HSE12 predicts that Pt5Mg (P4/mmm) has a frequency of the lowest Γ-point optical mode (negative values denote imaginary frequencies) of 49.23 cm^-1. r2SCAN gives TaCrC (P4/nmm, tetragonal) a formation energy per atom of -0.43 eV atom⁻¹. r2SCAN+SOC gives Rb3LuCl6 (R-3) a hole-band spin splitting of 0.00 meV, a valence-band spin-splitting coefficient α of 0.00 eV Å, a CB spin splitting of 0.00 meV and a k-linear conduction-band spin-splitting coefficient of 0.00 eV Å. r2SCAN shifted to the HSE06 gap predicts that PbZrO3 (Pba2) has a zero-frequency electronic refractive index of 2.29, an electronic contribution to the dielectric constant of 5.23, a refractive index n (λ = 589 nm) of 2.36, an optical birefringence (λ → ∞) of 0.018, a birefringence at 589 nm of 0.022 and an Abbe number V$_{d}$ of 23. Experiment gives PbZrO3 (Pbam) a refractive index of 2.16 (at 589 nm, least principal value) and an electronic permittivity of 4.8.